Computed values

Crystal	Symmetry	Method	Result
NaCl-type neptunium monoantimonide	-	r2SCAN+rVV10	conventional cell volume (8 atoms) 251.6 Å³
Ba2Pd4PAs3	P4mm	GGA-PBE	conventional cell volume (10 atoms) 223.9 Å³; volume per atom 22.39 Å³